{"formula": "6H-barium ruthenate (BaRuO3)", "xc": "r2SCAN", "formation energy relative to the convex hull [meV/atom]": 0.0, "cohesion energy [eV per atom]": 5.42, "total density of states (TDOS) at E_F [per eV per atom]": 0.24, "bare electronic specific heat coefficient γ [mJ/(mol K²)]": 2.85, "ρ [g/cm3]": 7.07}
{"formula": "BaPt4Ga6", "sg": "P-6m2", "xc": "r2SCAN", "formation energy relative to the convex hull [meV/atom]": 24, "cohesion energy [eV per atom]": 4.54, "total density of states (TDOS) at E_F [per eV per atom]": 0.37, "bare electronic specific heat coefficient γ [mJ/(mol K²)]": 9.6, "ρ [g/cm3]": 11.33, "formation energy with SOC [eV per atom]": -0.721}
{"formula": "NbNiPd2", "sg": "Pmmn", "xc": "r2SCAN", "formation energy relative to the convex hull [meV/atom]": 36, "cohesion energy [eV per atom]": 5.17, "total density of states (TDOS) at E_F [per eV per atom]": 0.55, "bare electronic specific heat coefficient γ [mJ/(mol K²)]": 5.20, "ρ [g/cm3]": 10.59}
{"formula": "Y3RuBi", "sg": "P21/m", "xc": "r2SCAN+rVV10", "formation energy relative to the convex hull [meV/atom]": 88, "cohesion energy [eV per atom]": 5.02, "total density of states (TDOS) at E_F [per eV per atom]": 0.56, "bare electronic specific heat coefficient γ [mJ/(mol K²)]": 6.65, "ρ [g/cm3]": 7.07, "formation energy with SOC [eV per atom]": -0.557}